r2SCAN+rVV10 predicts that Ba4SbS2 (Cmcm) has an electrons per atom (filled shells, Ba 5p) of 6.0, a band centre from the Fermi level (filled shells, Ba 5p) of -14.30 eV, an electrons per atom (filled shells, Sb 5s) of 1.8, a band centre from the Fermi level (filled shells, Sb 5s) of -8.58 eV, an electrons per atom (filled shells, Sb 5p) of 4.9 and a band centre from the Fermi level (filled shells, Sb 5p) of -1.79 eV. r2SCAN+U gives Na3Tl2NiO6 (C2/m) an energy of formation of -1.26 eV per atom. HSE06+D3(BJ) predicts that a sheet of NbW4S10 (Cm) (1 layer) (remark: doubtful: it includes the strain energy of another functional's geometry) has an energy of formation of -0.90 eV per atom. MACE-MPA-0 (machine-learned potential) predicts that CsNa2P (Fm-3m) has a volume of 27.0 Å³ per atom.